At the r2SCAN level, Na7VO6 (Pna21) shows a shear modulus of 23 GPa and a Young's modulus of 59 GPa.

At the PBEsol level, an iron-on-cobalt substitution (Fe_{Co}) in LaCoPdSb2 (Cmme) (1 of 6 replaced) shows a density of states within about 0.4 eV of the Fermi level of 0.554 states/eV per atom.

According to HSE06, a neutral tin vacancy (V_{Sn}) in LiSnAs (R-3m) (24-site supercell) has a calculated gap between filled and empty levels of 0.000 eV.

At the r2SCAN level, ZrPdAg (I4mm) shows a shear modulus of 51.8 GPa, a Young's modulus of 139 GPa, a Poisson ratio of 0.34, a density of 9.41 g/cm³, a hydrostatic bulk modulus of 143 GPa and a universal anisotropy index of 1.7.

At the r2SCAN with HSE06 band edges level, C on O's site in Ca3TeO6 (P21/c) (site 4e at 0.26 0.73 0.43) shows a zero phonon line (electron capture at charge +4) of 2.91 eV, a relaxation energy (electron capture at charge +4) of 1.65 eV, a mean phonon energy (electron capture at charge +4) of 45 meV, a lower bound on the Huang Rhys factor (electron capture at charge +4) of 36.6, a classical barrier to nonradiative capture (electron capture at charge +4) of 0.24 eV and an emission peak if radiative (electron capture at charge +4) of 1.26 eV.

At the HSE06 level, Ga on Al's site next to a vacancy of Al in θ-Al2O3 (C2/m) (remark: another spin is within 0.1 eV) shows a net spin moment (charge 0) of 3 μB.

At the r2SCAN level, Y2Ni3PdSi4 (P-4m2) shows an energy of formation of -0.89 eV per atom.

At the r2SCAN+rVV10 level, AlGeTe3 (R-3) shows an energy of formation of -0.30 eV per atom.

According to r2SCAN, KLuS2 (R-3m) has a mean phonon frequency (K) of 129 cm-1, a mean phonon frequency (Lu) of 103 cm-1 and a mean phonon frequency (S) of 229 cm-1.

According to r2SCAN+rVV10, Sc2TeS2 (Immm) has a lattice thermal conductivity in its best direction at 300 K by the Boltzmann equation in r2SCAN of 8.01 W/(m K).

According to HSE06, Sc3PtGa2Al3 (P-62m) has a density of states within about 0.2 eV of the Fermi level of 0.185 states/eV per atom.

At the vdW-DF-cx level, HgZn3S2Te2 (R3m) shows a volume of 24.9 Å³ per atom.

According to r2SCAN+rVV10, CsCaBiCl6 (P312) has a distance to the next valence band of 0.67 eV.

According to r2SCAN, Ba2PaVO6 (Fm-3m) has a field gradient Vzz (Ba) of 1.21 ×10²¹ V/m², a field gradient's asymmetry (Ba) of 0.00, a quadrupole coupling size (Ba) of 6.91 MHz, a highest NQR line (Ba) of 3.45 MHz, a field gradient Vzz (V) of -7.41 ×10²¹ V/m² and a field gradient's asymmetry (V) of 0.00.

According to r2SCAN+U, CsTl2Cu2F7 (I4/mmm) has an energy above hull of 36 meV/atom, a density of 6.86 g/cm³ and a formation energy with spin-orbit coupling of -2.053 eV/atom.

According to HSE06+SOC, p-type transport in Ba3Ga2Sb4 (C2/m) has a Seebeck coefficient at 300 K (doping 1e+21 per cm³) of 31 μV/K.

According to r2SCAN, melt-quenched amorphous As–S (29 at.% As and 71 at.% S) (remark: a learned potential made the glass) has a static dielectric constant of 7.447.

At the r2SCAN level, Ir2CoPt (110) (P4mm) (film thickness 7.6 Å) (remark: doubtful) shows a work function of 5.33 eV.

According to r2SCAN, La4OsSi5O18 (P1) (non-spin-polarized) has a density of 4.72 g/cm³ and a cohesive energy of 6.55 eV/atom.

According to r2SCAN+rVV10, α-Mg3Sb2 has a rms displacement along one axis at 298 K (Mg) of 0.133 Å and a rms displacement along one axis at 298 K (Sb) of 0.110 Å.

At the r2SCAN level, Ta2NbO6 (P42/mnm) shows a bulk modulus of 247 GPa.

At the vdW-DF2 level, monticellite (CaMgSiO4) shows an energy of formation of -3.25 eV per atom. Experimentally, it has a formation enthalpy of -2261.9 kJ/mol (298 K).

According to r2SCAN+SOC, holes in Sr4Ta2O9 (P63/m) (remark: The holes are so heavy that they may hop rather than move in bands, which the calculation assumes) has a Seebeck coefficient at 900 K (doping 1e+18 per cm³) of 836 μV/K, a Seebeck coefficient at 900 K (doping 1e+19 per cm³) of 638 μV/K, a Seebeck coefficient at 900 K (doping 1e+20 per cm³) of 440 μV/K and a Seebeck coefficient at 900 K (doping 1e+21 per cm³) of 241 μV/K.

At the HSE06 level, Ho(SO4)(OH) (P21/c) (remark: 4f levels left out) shows a calculated least direct gap of 7.69 eV.

At the r2SCAN level, Hf4Ag3Au (P4mm) shows a permittivity at 633 nm (ε1) of 7.7 and a permittivity at 633 nm (ε2) of 21.

According to r2SCAN, FeGa3 (P42/mnm) (+4.5% shear strain between [100] and [001]) has a mean distance to the nearest neighbour of 2.352 Å, a shortest distance from Ga to its first shell of neighbours of 2.332 Å and a longest distance from Ga to its first shell of neighbours of 2.526 Å.

At the r2SCAN+U level, CaCuMg6O8 (P4/mmm) shows a spin polarisation of current of -100 %.

According to r2SCAN, LaNiPt2Al4 (R-3m) has a states at Fermi level with spin-orbit coupling of 0.56 per eV per atom and a cohesive energy with spin-orbit coupling of 5.03 eV/atom.

At the vdW-DF level, InGaSSe (P63mc) shows a calculated band gap of 0.49 eV.

According to r2SCAN, Sr9Sn3N2 (P-3m1) has a states at the Fermi level per eV per atom of its element (Sr 4d) of 0.31, a states at the Fermi level per eV per atom of its element (Sn 5s) of 0.004, a states at the Fermi level per eV per atom of its element (Sn 5p) of 1.10 and a states at the Fermi level per eV per atom of its element (N 2p) of 0.12.

According to r2SCAN, HfZr5 (P-62m) has a states at the Fermi level of 0.75 per eV per atom.

According to r2SCAN, Zr2WCo3 (R-3m) has a field gradient Vzz (Zr) of 2.53 ×10²¹ V/m², a field gradient's asymmetry (Zr) of 0.00, a quadrupole coupling size (Zr) of 10.8 MHz, a highest NQR line (Zr) of 3.23 MHz, a field gradient Vzz (W) of -1.87 ×10²¹ V/m² and a field gradient's asymmetry (W) of 0.00.